DFT results

| crystal | method | ionisation potential [eV] | electron affinity [eV] |
|---|---|---|---|
| −3%-strained (111)-oriented diamond with a mixed 2:1 fluorine/hydrogen termination | HSE | 7.12 | 1.79 |